a-O0.6667Te0.3333, Cl interstitial defect (Cl_{i}), avg. over sites
functional: r2SCAN
remark: the same calculation in HSE06 failed its lab check; a learned potential made the glass
donor level (+/0) above Ev: 1.43 eV
acceptor ionization energy (0/-): 0.23 eV
transition level (+/-) above Ev: 0.83 eV

MgLaIrSi2 (space group #119)
functional: PBEsol
lowest zone-centre optic mode frequency (negative when imaginary): 113.8 cm^-1

C5H9Br3O2 (space group P21/m)
functional: r2SCAN+rVV10
energy separation between the two highest valence bands: 0.00 eV

C11H11N3 (space group #5)
functional: r2SCAN+rVV10
minimum H–N interatomic distance: 1.01 Å
minimum C–H interatomic distance: 1.08 Å
minimum C–N interatomic distance: 1.29 Å

TaCoNiAl (space group #216), (1,1) superlattice
functional: r2SCAN
compression modulus: 219 GPa

PaOBr3 (space group C2/m), holes
functional: r2SCAN+SOC
Seebeck coefficient at 600 K and a carrier concentration of 1e+18 cm⁻³: 706 uV/K
Seebeck coefficient at 600 K and a carrier concentration of 1e+19 cm⁻³: 507 uV/K
Seebeck coefficient at 600 K and a carrier concentration of 1e+20 cm⁻³: 310 uV/K
Seebeck coefficient at 600 K and a carrier concentration of 1e+21 cm⁻³: 127 uV/K

Sr3Rh2O9 (space group #167)
functional: r2SCAN
energy separation to the next valence band of the same spin: 0.00 eV

Ag6Mo10O33 (space group #2), vacant Mo site (Va_{Mo}), site multiplicity 2, Wyckoff letter i, coordinates 0.18, -0.0, 0.68
functional: r2SCAN with HSE06 band edges
remark: further charges may be stable
E_ZPL (hole capture, initial charge -3): 2.13 eV
classical nonradiative hole-trapping barrier (defect charge -3 before capture): 0.20 eV

MoFe2InN (space group #123)
functional: r2SCAN
remark: without LO-TO splitting
maximum zone-center phonon frequency (no LO-TO splitting): 521 cm^-1

a-SiBBaOxNy (Si:B:Ba = 84:10:6, O:N = 32:68)
functional: r2SCAN+rVV10
remark: a learned potential made the glass
harmonic cV at 100 K: 0.184 J/g·K
harmonic cV at 150 K: 0.317 J/g·K
harmonic cV at 200 K: 0.439 J/g·K
harmonic cV at 250 K: 0.545 J/g·K
harmonic cV at 300 K: 0.636 J/g·K
harmonic cV at 400 K: 0.773 J/g·K

chromium dinitride (space group #187), CB electrons
functional: r2SCAN+SOC
remark: The undoped crystal's own electrons and holes change the coefficient by 10 μV/K or more up to 10¹⁸ per cm³ at 600 K and up to 10²⁰ at 900 K, and the second set's often at heavier doping and lower temperature too. Those values, of which some even have their sign reversed, hang on the gap, and on giving electrons and holes the same relaxation time. r2SCAN usually makes a gap too narrow. HSE06 gives these bands a gap of 0.47 eV
Seebeck coefficient at 600 K and a carrier concentration of 1e+18 cm⁻³: -305 uV/K
Seebeck coefficient at 600 K and a carrier concentration of 1e+19 cm⁻³: -479 uV/K
Seebeck coefficient at 600 K and a carrier concentration of 1e+20 cm⁻³: -294 uV/K
Seebeck coefficient at 600 K and a carrier concentration of 1e+21 cm⁻³: -145 uV/K

Cs2Rb2ZnAs2 (space group R-3m)
functional: r2SCAN+rVV10
minimum Zn–As interatomic distance: 2.28 Å
minimum Cs–As interatomic distance: 3.62 Å
minimum Rb–As interatomic distance: 3.62 Å

Ni2PdB (space group Cmcm)
functional: r2SCAN
C44: 64.5 GPa
C55: 131 GPa
C66: 113 GPa

Ce4C2I2Br3 (space group C2/m)
functional: r2SCAN+rVV10
Ce-site μ_spin magnitude (incl. SOC): 0.96 Bohr magnetons
total spin moment (SOC included): 0.19 μB per formula unit

Ra2SrN2 (space group #164)
functional: r2SCAN+rVV10
Im ε_inter at ħω = 0.5 eV: 3.3
Im ε_inter at ħω = 0.75 eV: 4.6
Im ε_inter at ħω = 1 eV: 7.6
Im ε_inter at ħω = 1.25 eV: 8.8
Im ε_inter at ħω = 1.5 eV: 14
Im ε_inter at ħω = 2 eV: 8.5

Y3AsSe6 (space group #36)
functional: r2SCAN+rVV10
rigidity modulus: 24.4 GPa
Young's modulus: 63.5 GPa
Poisson's ratio (μ): 0.30
D_calc: 5.20 g/cc
bulk modulus: 53.0 GPa
universal anisotropy index A^U: 0.39